{"formula": "Cu7Ag2", "sg": "I4/mmm", "xc": "r2SCAN", "cell volume V [Å³]": 230.0, "number of formula units Z": 2, "volume per atom [Å³]": 12.78}
{"formula": "Ga7BP8", "sg": "Pm", "xc": "GFN1-xTB (tight binding)", "cell volume V [Å³]": 336.8, "number of atoms in the cell": 16}
{"formula": "SnGe2S3", "sg": "Cm, monoclinic", "xc": "PBE", "remark": "doubtful: it relaxed to a cell whose proportions differ from the given one's by over 8%", "cell volume V (Z = 2) [Å³]": 269.5}
{"formula": "hcp Al", "sg": "P63/mmc", "xc": "vdW-DF3-opt1", "cell volume V [Å³]": 33.01, "number of atoms in the cell": 2, "volume per atom [Å³]": 16.50}